compound & symmetry & theory & cell volume [Å³] & number of formula units Z \\
\hline
ZrBi4 & I-42m, #121 & r²SCAN+rVV10 & 300.9 & 2 \\